{"compound": "Sr₂Pd₃Pt", "space_group": "R3̄m", "method": "DFT-r2SCAN", "volume of the unit cell (hexagonal axes) [Å³]": 362.2, "number of formula units Z": 3}
{"compound": "B2 MgSc", "space_group": "Pm-3m", "method": "DFT-PBEsol", "volume of the unit cell [Å³]": 45.22, "number of atoms in the cell": 2, "volume per atom [Å³]": 22.61}
{"compound": "SnSi₄C", "space_group": "Imm2", "method": "DFT (LDA)", "volume of the unit cell [Å³]": 216.2, "number of atoms in the cell": 12}
{"compound": "RuNi", "space_group": "P4/nmm", "method": "DFT-PBEsol", "volume of the unit cell [Å³]": 47.83, "number of atoms in the cell": 4, "volume per atom [Å³]": 11.96}
{"compound": "Mg₃CdTe₄", "space_group": "P4̄3m", "method": "r²SCANh", "volume of the unit cell (8 atoms) [Å³]": 271.1}
{"compound": "AuAlSe2", "space_group": "C2/c", "method": "rMS-RPBEl", "volume of the unit cell [Å³]": 362.1, "number of formula units Z": 4}
{"compound": "WTeO₆", "space_group": "P4mm", "method": "PET-OMat-S (machine-learned potential)", "remark": "doubtful", "volume of the unit cell (8 atoms) [Å³]": 112.6}
{"compound": "WMo₆", "space_group": "I4/mmm", "method": "DFT-r2SCAN", "volume of the unit cell [Å³]": 219.4, "number of atoms in the cell": 14, "volume per atom [Å³]": 15.67}
{"compound": "rock salt GaN", "method": "PET-OMat-S (machine-learned potential)", "volume of the unit cell (Z = 4) [Å³]": 78.15}
{"compound": "ilmenite-type NiMnO₃", "method": "r²SCAN+U", "volume of the unit cell (hexagonal axes) [Å³]": 284.1, "number of atoms in the cell": 30, "volume per atom [Å³]": 9.470}
{"compound": "Er2Re3Si3", "space_group": "I4/m", "method": "DFT-r2SCAN", "volume of the unit cell (Z = 4) [Å³]": 523.5, "volume per atom [Å³]": 16.36}
{"compound": "La₈Pd₅Pt", "space_group": "I4̄", "method": "DFT-r2SCAN", "volume of the unit cell [Å³]": 775.3, "number of atoms in the cell": 28}
{"compound": "Sn₃GePb₂", "space_group": "Imm2", "method": "RPBE", "volume of the unit cell (12 atoms) [Å³]": 454.6}
{"compound": "LaCuIn", "space_group": "P6̄2m", "method": "DFT-r2SCAN", "volume of the unit cell (Z = 3) [Å³]": 211.7}
{"compound": "Sn₃Ge₂Br₈", "space_group": "R3̄m", "method": "r²SCAN+rVV10", "volume of the unit cell (hexagonal axes) [Å³]": 1277, "number of formula units Z": 3, "volume per atom [Å³]": 32.74}
{"compound": "Y3Ag4Ga2", "space_group": "C2/m", "method": "DFT-r2SCAN", "volume of the unit cell (Z = 2) [Å³]": 386.6}
{"compound": "In₄SbAs₃", "space_group": "P4̄3m", "method": "DFT-PBE", "volume of the unit cell [Å³]": 250.8, "number of atoms in the cell": 8}
{"compound": "Cd₁₅Zn₁₆GaPTe₃₁", "space_group": "Cm", "method": "HSEsol", "volume of the unit cell [Å³]": 3886, "number of atoms in the cell": 128}
{"compound": "Mo₂BGa", "space_group": "P6₃/mmc", "method": "DFT-r2SCAN", "volume of the unit cell [Å³]": 108.2, "number of atoms in the cell": 8}
{"compound": "Au2Sb", "space_group": "Fm-3m", "method": "OFR2", "volume of the unit cell (12 atoms) [Å³]": 270.8, "volume per atom [Å³]": 22.57}
{"compound": "Y₅Sn₃", "space_group": "P6₃/mcm", "method": "PBE+D3", "volume of the unit cell [Å³]": 443.0, "number of atoms in the cell": 16}
{"compound": "Hf₂Fe₂IrRhAl₂", "space_group": "P4̄m2", "method": "DFT-PBEsol", "volume of the unit cell [Å³]": 113.8, "number of formula units Z": 1, "volume per atom [Å³]": 14.23}
{"compound": "Fe", "space_group": "Fm3̄m", "method": "CHGNet 0.3.0 (machine-learned potential)", "volume of the unit cell [Å³]": 42.71, "number of atoms in the cell": 4}
{"compound": "Co₃RhPt₂Al₈", "space_group": "Cm", "method": "DFT-r2SCAN", "volume of the unit cell [Å³]": 386.0, "number of atoms in the cell": 28}